At the DFT-r2SCAN level, ordered Ti0.5Zr0.5N (space group C2/m) (+1.6% [010] uniaxial strain) shows a longest distance from Zr to its first shell of neighbours of 2.299 Å and a mean transverse strain of -0.397 %.